1. BaPtZn2Si (barium platinum zinc silicide) (I4mm, tetragonal): DFT (r2SCAN) unit cell volume 206.0 Å³, number of formula units Z 2
2. AlGa5N6 (aluminum gallium nitride) (Cm, monoclinic): PET-OMAD-S (machine-learned potential) unit cell volume (Z = 2) 269.5 Å³